Simulation summary

Calculations on LiAg3 (space group Pm-3m) with WC yield a mean carrier speed at the Fermi energy of 9.766 10⁵ m/s.

With LDA+SOC, we obtain for Ta2WTi (space group Fm-3m) (on the lattice of Ta2WRu) (remark: doubtful) a mean carrier speed at the Fermi energy of 4.942 10⁵ m/s.

Calculations on titanium (space group P6/mmm, #191) (-0.5% uniaxial strain along [0001]) with GGA-PBEsol yield a mean carrier speed at the Fermi energy of 2.262 10⁵ m/s, an energy relative to the unstrained structure of 0.287 meV/atom and a σ (uniaxial, tension positive) of -1.219 GPa.

With vdW-DF3-opt2, we obtain for niobium monosulfide (space group P4/nmm, #129) (remark: doubtful) a mean carrier speed at the Fermi energy of 4.508 10⁵ m/s.

Calculations on FeNi (space group Pm-3m, #221) with r²SCAN (remark: doubtful) yield a mean carrier speed at the Fermi energy of 2.875 10⁵ m/s.

With LAK, we obtain for ZnAgAl (space group P-6m2, #187) (remark: doubtful) a mean carrier speed at the Fermi energy of 8.579 10⁵ m/s.

Calculations on AgCu2Pd (space group P4/mmm, #123) with HSE (remark: doubtful) yield a mean carrier speed at the Fermi energy of 12.16 10⁵ m/s.

With r2SCAN+SOC, we obtain for anti-CdI2-type tantalum hemicarbide (-0.8% biaxial strain in the (11-20) plane) (remark: doubtful) a mean carrier speed at the Fermi energy of 3.821 10⁵ m/s.

With MS0, we obtain for Zr3Te (space group P4/mmm, #123) (remark: doubtful) a mean carrier speed at the Fermi energy of 3.094 10⁵ m/s.

With HSE, we obtain for GaAl (space group P-6m2, #187) (remark: doubtful) a mean carrier speed at the Fermi energy of 17.32 10⁵ m/s.

With r²SCAN, we obtain for CsCl-type AlIr (+1.5% biaxial strain in the (110) plane) (remark: doubtful) a mean carrier speed at the Fermi energy of 3.636 10⁵ m/s.

With r²SCAN, we obtain for B2 IrTi (at 8 GPa) (remark: doubtful) a mean carrier speed at the Fermi energy of 3.007 10⁵ m/s.

With v2-sregTM, we obtain for zirconium monotelluride (space group P-6m2, #187) (+1.5% uniaxial strain along [1-100]) a mean carrier speed at the Fermi energy of 2.536 10⁵ m/s.

With GGA-PBEsol, we obtain for tin triphosphide (space group Pmm2, #25) (on the lattice of SnAs3) (remark: doubtful) a mean carrier speed at the Fermi energy of 5.500 10⁵ m/s.

With MS-B86bl, we obtain for neptunium (space group P4/nmm, #129) (remark: doubtful) a mean carrier speed at the Fermi energy of 2.127 10⁵ m/s.